First-principles data

MACE-MPA-0 (machine-learned potential) gives Ba₂TiRuO₆ (C2/m, #12) a cell volume of 275.1 Å³ and a number of formula units Z of 2. DFT-r2SCAN predicts that KBe₄As₃ (P4/mmm, #123) has a volume of the conventional unit cell (Z = 1) of 139.3 Å³. SevenNet-l3i5 (machine-learned potential) gives eta-AuSn4 (Ccce) a volume of the unit cell (20 atoms) of 526.7 Å³. DFT-HSE06 gives MgSe2 (R-3m) a unit cell volume (hexagonal axes) of 223.1 Å³, a number of formula units Z of 3 and a volume per atom of 24.79 Å³. DFT-PBEsol predicts that RbKSiO₃ (P2₁, #4) has a cell volume V (12 atoms) of 198.7 Å³. SCAN predicts that NbPtCu₂ (P4/mmm, #123) has a conventional cell volume (Z = 1) of 56.54 Å³. DFT-r2SCAN predicts that ZnInSnN3 (Pnnm) has a cell volume V of 342.7 Å³, a number of formula units Z of 4 and a volume per atom of 14.28 Å³. DFT-r2SCAN gives CaZn3O4 (Pmm2) a cell volume of 104.2 Å³ and a number of atoms in the cell of 8.